{"compound": "monoclinic Ca3Zn2P4", "space_group": "C2/m", "method": "r²SCAN", "constant-volume heat capacity at 50 K [J/(mol K)]": 46.8, "constant-volume heat capacity at 100 K [J/(mol K)]": 124.2, "constant-volume heat capacity at 200 K [J/(mol K)]": 188.1, "constant-volume heat capacity at 298 K [J/(mol K)]": 206.1, "constant-volume heat capacity at 600 K [J/(mol K)]": 219.6, "constant-volume heat capacity at 1000 K [J/(mol K)]": 223.2}
{"compound": "rhombohedral Ca3SiO5", "method": "r²SCAN", "constant-volume heat capacity at 50 K [J/(mol K)]": 19.8, "constant-volume heat capacity at 100 K [J/(mol K)]": 69.3, "constant-volume heat capacity at 200 K [J/(mol K)]": 135.0, "constant-volume heat capacity at 298 K [J/(mol K)]": 168.3, "constant-volume heat capacity at 600 K [J/(mol K)]": 205.2, "constant-volume heat capacity at 1000 K [J/(mol K)]": 216.9, "lab value": "heat capacity 41.01 cal/(mol K) (hatrurite, 298 K)"}
{"compound": "orthorhombic SrZn2", "space_group": "Imma", "method": "r²SCAN", "constant-volume heat capacity at 50 K [J/(mol K)]": 38.1, "constant-volume heat capacity at 100 K [J/(mol K)]": 61.8, "constant-volume heat capacity at 200 K [J/(mol K)]": 71.1, "constant-volume heat capacity at 298 K [J/(mol K)]": 73.2, "constant-volume heat capacity at 600 K [J/(mol K)]": 74.4, "constant-volume heat capacity at 1000 K [J/(mol K)]": 74.7}
{"compound": "triclinic RbSbBrF3", "space_group": "P-1", "method": "r²SCAN", "constant-volume heat capacity at 50 K [J/(mol K)]": 62.4, "constant-volume heat capacity at 100 K [J/(mol K)]": 96.6, "constant-volume heat capacity at 200 K [J/(mol K)]": 124.2, "constant-volume heat capacity at 298 K [J/(mol K)]": 135.6, "constant-volume heat capacity at 600 K [J/(mol K)]": 145.8, "constant-volume heat capacity at 1000 K [J/(mol K)]": 148.2}
{"compound": "cubic TaRuSb", "space_group": "F-43m", "method": "r²SCAN", "constant-volume heat capacity at 50 K [J/(mol K)]": 18.6, "constant-volume heat capacity at 100 K [J/(mol K)]": 46.5, "constant-volume heat capacity at 200 K [J/(mol K)]": 65.4, "constant-volume heat capacity at 298 K [J/(mol K)]": 70.5, "constant-volume heat capacity at 600 K [J/(mol K)]": 73.8, "constant-volume heat capacity at 1000 K [J/(mol K)]": 74.4}
{"compound": "orthorhombic Sr3AcFe2O8", "space_group": "Amm2", "method": "r2SCAN+U", "constant-volume heat capacity at 50 K [J/(mol K)]": 53, "constant-volume heat capacity at 100 K [J/(mol K)]": 143, "constant-volume heat capacity at 200 K [J/(mol K)]": 251, "constant-volume heat capacity at 298 K [J/(mol K)]": 295, "constant-volume heat capacity at 600 K [J/(mol K)]": 333, "constant-volume heat capacity at 1000 K [J/(mol K)]": 343}
{"compound": "BiAsO3", "space_group": "P21/c", "method": "r2SCAN+rVV10", "constant-volume heat capacity at 50 K [J/(mol K)]": 27.0, "constant-volume heat capacity at 100 K [J/(mol K)]": 52.0, "constant-volume heat capacity at 200 K [J/(mol K)]": 82.5, "constant-volume heat capacity at 298 K [J/(mol K)]": 99.5, "constant-volume heat capacity at 600 K [J/(mol K)]": 117.0, "constant-volume heat capacity at 1000 K [J/(mol K)]": 121.5}
{"compound": "HfVGe", "space_group": "P4/nmm", "method": "r²SCAN", "constant-volume heat capacity at 50 K [J/(mol K)]": 15.6, "constant-volume heat capacity at 100 K [J/(mol K)]": 41.7, "constant-volume heat capacity at 200 K [J/(mol K)]": 63.0, "constant-volume heat capacity at 298 K [J/(mol K)]": 69.0, "constant-volume heat capacity at 600 K [J/(mol K)]": 73.2, "constant-volume heat capacity at 1000 K [J/(mol K)]": 74.4}
{"compound": "monoclinic YFeF5", "space_group": "C2/c", "method": "r2SCAN+U", "constant-volume heat capacity at 50 K [J/(mol K)]": 35.0, "constant-volume heat capacity at 100 K [J/(mol K)]": 81.9, "constant-volume heat capacity at 200 K [J/(mol K)]": 131.6, "constant-volume heat capacity at 298 K [J/(mol K)]": 151.2, "constant-volume heat capacity at 600 K [J/(mol K)]": 168.0, "constant-volume heat capacity at 1000 K [J/(mol K)]": 172.2}
{"compound": "Na4LiCe3Se8", "space_group": "R-3m", "method": "r2SCAN+rVV10", "constant-volume heat capacity at 50 K [J/(mol K)]": 166, "constant-volume heat capacity at 100 K [J/(mol K)]": 304, "constant-volume heat capacity at 200 K [J/(mol K)]": 371, "constant-volume heat capacity at 298 K [J/(mol K)]": 386, "constant-volume heat capacity at 600 K [J/(mol K)]": 395, "constant-volume heat capacity at 1000 K [J/(mol K)]": 398}
{"compound": "Ge3Sb4O12", "space_group": "I-43d", "method": "r²SCAN", "constant-volume heat capacity at 50 K [J/(mol K)]": 78, "constant-volume heat capacity at 100 K [J/(mol K)]": 179, "constant-volume heat capacity at 200 K [J/(mol K)]": 298, "constant-volume heat capacity at 298 K [J/(mol K)]": 363, "constant-volume heat capacity at 600 K [J/(mol K)]": 437, "constant-volume heat capacity at 1000 K [J/(mol K)]": 460}
{"compound": "monoclinic CuZn(OH)3Cl", "space_group": "P21/m", "method": "r2SCAN+rVV10", "constant-volume heat capacity at 50 K [J/(mol K)]": 28.8, "constant-volume heat capacity at 100 K [J/(mol K)]": 64.8, "constant-volume heat capacity at 200 K [J/(mol K)]": 114.3, "constant-volume heat capacity at 298 K [J/(mol K)]": 144.0, "constant-volume heat capacity at 600 K [J/(mol K)]": 180.9, "constant-volume heat capacity at 1000 K [J/(mol K)]": 195.3}
{"compound": "Bi2ZnMnO6", "space_group": "R3", "method": "r2SCAN+U", "constant-volume heat capacity at 50 K [J/(mol K)]": 43, "constant-volume heat capacity at 100 K [J/(mol K)]": 93, "constant-volume heat capacity at 200 K [J/(mol K)]": 167, "constant-volume heat capacity at 298 K [J/(mol K)]": 203, "constant-volume heat capacity at 600 K [J/(mol K)]": 236, "constant-volume heat capacity at 1000 K [J/(mol K)]": 244}
{"compound": "trigonal Ca2H3Br", "space_group": "P-3m1", "method": "r²SCAN", "constant-volume heat capacity at 50 K [J/(mol K)]": 27.0, "constant-volume heat capacity at 100 K [J/(mol K)]": 54.0, "constant-volume heat capacity at 200 K [J/(mol K)]": 76.8, "constant-volume heat capacity at 298 K [J/(mol K)]": 94.2, "constant-volume heat capacity at 600 K [J/(mol K)]": 126.0, "constant-volume heat capacity at 1000 K [J/(mol K)]": 139.8}
{"compound": "GdScO3", "space_group": "R-3", "method": "r²SCAN", "constant-volume heat capacity at 50 K [J/(mol K)]": 14.5, "constant-volume heat capacity at 100 K [J/(mol K)]": 40.5, "constant-volume heat capacity at 200 K [J/(mol K)]": 81.0, "constant-volume heat capacity at 298 K [J/(mol K)]": 100.0, "constant-volume heat capacity at 600 K [J/(mol K)]": 117.5, "constant-volume heat capacity at 1000 K [J/(mol K)]": 122.0}
{"compound": "orthorhombic K3LuSb2", "space_group": "Ibam", "method": "r2SCAN+rVV10", "constant-volume heat capacity at 50 K [J/(mol K)]": 85.2, "constant-volume heat capacity at 100 K [J/(mol K)]": 126.6, "constant-volume heat capacity at 200 K [J/(mol K)]": 143.4, "constant-volume heat capacity at 298 K [J/(mol K)]": 146.4, "constant-volume heat capacity at 600 K [J/(mol K)]": 148.8, "constant-volume heat capacity at 1000 K [J/(mol K)]": 149.4}
{"compound": "TaMnCoAl", "space_group": "F-43m", "method": "r²SCAN", "constant-volume heat capacity at 50 K [J/(mol K)]": 10.8, "constant-volume heat capacity at 100 K [J/(mol K)]": 41.2, "constant-volume heat capacity at 200 K [J/(mol K)]": 76.4, "constant-volume heat capacity at 298 K [J/(mol K)]": 88.0, "constant-volume heat capacity at 600 K [J/(mol K)]": 96.8, "constant-volume heat capacity at 1000 K [J/(mol K)]": 98.8}
{"compound": "cubic MnAuSn", "space_group": "F-43m", "method": "r²SCAN", "constant-volume heat capacity at 50 K [J/(mol K)]": 31.5, "constant-volume heat capacity at 100 K [J/(mol K)]": 57.0, "constant-volume heat capacity at 200 K [J/(mol K)]": 69.6, "constant-volume heat capacity at 298 K [J/(mol K)]": 72.3, "constant-volume heat capacity at 600 K [J/(mol K)]": 74.1, "constant-volume heat capacity at 1000 K [J/(mol K)]": 74.7}
{"compound": "SrRuO3", "space_group": "P21/m", "method": "r²SCAN", "constant-volume heat capacity at 50 K [J/(mol K)]": 15.5, "constant-volume heat capacity at 100 K [J/(mol K)]": 42.0, "constant-volume heat capacity at 200 K [J/(mol K)]": 79.0, "constant-volume heat capacity at 298 K [J/(mol K)]": 98.0, "constant-volume heat capacity at 600 K [J/(mol K)]": 116.5, "constant-volume heat capacity at 1000 K [J/(mol K)]": 121.5}
{"compound": "orthorhombic Cs2CrO4", "space_group": "Pnma", "method": "r²SCAN", "constant-volume heat capacity at 50 K [J/(mol K)]": 65.1, "constant-volume heat capacity at 100 K [J/(mol K)]": 93.8, "constant-volume heat capacity at 200 K [J/(mol K)]": 121.8, "constant-volume heat capacity at 298 K [J/(mol K)]": 137.9, "constant-volume heat capacity at 600 K [J/(mol K)]": 161.0, "constant-volume heat capacity at 1000 K [J/(mol K)]": 168.7}
{"compound": "InSbSe2", "space_group": "R-3m", "method": "r2SCAN+rVV10", "constant-volume heat capacity at 50 K [J/(mol K)]": 60.8, "constant-volume heat capacity at 100 K [J/(mol K)]": 86.8, "constant-volume heat capacity at 200 K [J/(mol K)]": 96.4, "constant-volume heat capacity at 298 K [J/(mol K)]": 98.0, "constant-volume heat capacity at 600 K [J/(mol K)]": 99.2, "constant-volume heat capacity at 1000 K [J/(mol K)]": 99.6}
{"compound": "rhombohedral PtTe", "space_group": "R-3m", "method": "r2SCAN+rVV10", "constant-volume heat capacity at 50 K [J/(mol K)]": 21.8, "constant-volume heat capacity at 100 K [J/(mol K)]": 38.2, "constant-volume heat capacity at 200 K [J/(mol K)]": 46.4, "constant-volume heat capacity at 298 K [J/(mol K)]": 48.2, "constant-volume heat capacity at 600 K [J/(mol K)]": 49.4, "constant-volume heat capacity at 1000 K [J/(mol K)]": 49.8, "lab value": "PtTe (C2/m): heat capacity 11.93 cal/(mol K) (298 K)"}
{"compound": "monoclinic Cu2SnS3", "method": "r²SCAN", "constant-volume heat capacity at 50 K [J/(mol K)]": 45.6, "constant-volume heat capacity at 100 K [J/(mol K)]": 86.4, "constant-volume heat capacity at 200 K [J/(mol K)]": 125.4, "constant-volume heat capacity at 298 K [J/(mol K)]": 137.4, "constant-volume heat capacity at 600 K [J/(mol K)]": 146.4, "constant-volume heat capacity at 1000 K [J/(mol K)]": 148.2, "lab value": "Cu2SnS3 (phase not stated): heat capacity 151 J/(mol K) (300 K)"}
{"compound": "monoclinic Sr3P14", "space_group": "P21/c", "method": "r²SCAN", "constant-volume heat capacity at 50 K [J/(mol K)]": 110, "constant-volume heat capacity at 100 K [J/(mol K)]": 201, "constant-volume heat capacity at 200 K [J/(mol K)]": 318, "constant-volume heat capacity at 298 K [J/(mol K)]": 367, "constant-volume heat capacity at 600 K [J/(mol K)]": 408, "constant-volume heat capacity at 1000 K [J/(mol K)]": 418}
{"compound": "spinel CoRh2S4", "method": "r²SCAN", "constant-volume heat capacity at 50 K [J/(mol K)]": 21.7, "constant-volume heat capacity at 100 K [J/(mol K)]": 71.4, "constant-volume heat capacity at 200 K [J/(mol K)]": 131.6, "constant-volume heat capacity at 298 K [J/(mol K)]": 152.6, "constant-volume heat capacity at 600 K [J/(mol K)]": 168.7, "constant-volume heat capacity at 1000 K [J/(mol K)]": 172.2}
{"compound": "monoclinic Ca3Al2N4", "space_group": "C2/c", "method": "r²SCAN", "constant-volume heat capacity at 50 K [J/(mol K)]": 16.2, "constant-volume heat capacity at 100 K [J/(mol K)]": 59.4, "constant-volume heat capacity at 200 K [J/(mol K)]": 129.6, "constant-volume heat capacity at 298 K [J/(mol K)]": 167.4, "constant-volume heat capacity at 600 K [J/(mol K)]": 207.0, "constant-volume heat capacity at 1000 K [J/(mol K)]": 217.8}
{"compound": "monoclinic Ba2Mn(OH)6", "space_group": "P21/c", "method": "r2SCAN+U", "constant-volume heat capacity at 50 K [J/(mol K)]": 54, "constant-volume heat capacity at 100 K [J/(mol K)]": 123, "constant-volume heat capacity at 200 K [J/(mol K)]": 201, "constant-volume heat capacity at 298 K [J/(mol K)]": 244, "constant-volume heat capacity at 600 K [J/(mol K)]": 298, "constant-volume heat capacity at 1000 K [J/(mol K)]": 321}
{"compound": "orthorhombic Ca3Ga4O9", "space_group": "Cmm2", "method": "r²SCAN", "constant-volume heat capacity at 50 K [J/(mol K)]": 48, "constant-volume heat capacity at 100 K [J/(mol K)]": 134, "constant-volume heat capacity at 200 K [J/(mol K)]": 246, "constant-volume heat capacity at 298 K [J/(mol K)]": 307, "constant-volume heat capacity at 600 K [J/(mol K)]": 370, "constant-volume heat capacity at 1000 K [J/(mol K)]": 387}
{"compound": "tetragonal Ta3Co5B2", "space_group": "P4/mbm", "method": "r²SCAN", "constant-volume heat capacity at 50 K [J/(mol K)]": 40, "constant-volume heat capacity at 100 K [J/(mol K)]": 115, "constant-volume heat capacity at 200 K [J/(mol K)]": 187, "constant-volume heat capacity at 298 K [J/(mol K)]": 215, "constant-volume heat capacity at 600 K [J/(mol K)]": 240, "constant-volume heat capacity at 1000 K [J/(mol K)]": 246}
{"compound": "triclinic SrAl2(P2O7)2", "space_group": "P-1", "method": "r²SCAN", "constant-volume heat capacity at 50 K [J/(mol K)]": 38, "constant-volume heat capacity at 100 K [J/(mol K)]": 109, "constant-volume heat capacity at 200 K [J/(mol K)]": 237, "constant-volume heat capacity at 298 K [J/(mol K)]": 321, "constant-volume heat capacity at 600 K [J/(mol K)]": 443, "constant-volume heat capacity at 1000 K [J/(mol K)]": 489}
{"compound": "Gd2GeO5", "space_group": "P21/c", "method": "r²SCAN", "constant-volume heat capacity at 50 K [J/(mol K)]": 29.6, "constant-volume heat capacity at 100 K [J/(mol K)]": 73.6, "constant-volume heat capacity at 200 K [J/(mol K)]": 128.0, "constant-volume heat capacity at 298 K [J/(mol K)]": 156.0, "constant-volume heat capacity at 600 K [J/(mol K)]": 185.6, "constant-volume heat capacity at 1000 K [J/(mol K)]": 194.4}
{"compound": "monoclinic RbCu3S2", "space_group": "C2/m", "method": "r²SCAN", "constant-volume heat capacity at 50 K [J/(mol K)]": 63.0, "constant-volume heat capacity at 100 K [J/(mol K)]": 103.8, "constant-volume heat capacity at 200 K [J/(mol K)]": 133.2, "constant-volume heat capacity at 298 K [J/(mol K)]": 141.6, "constant-volume heat capacity at 600 K [J/(mol K)]": 147.6, "constant-volume heat capacity at 1000 K [J/(mol K)]": 148.8}